First-principles data

r²SCAN+U predicts that CrGaO3 [R3c, No. 161] has a volumetric mass density of 5.79 g/cm3 and a ΔE vs. competing phases of 17 meV/atom. HSE06 gives MgSb2O4 [P42/mbc] a calculated bandgap of 3.42 eV.